Compound	Symmetry	Functional	Unit cell volume (Z = 2) [Å³]
BiSbNb2O8	Cm	r2SCAN meta-GGA	334.5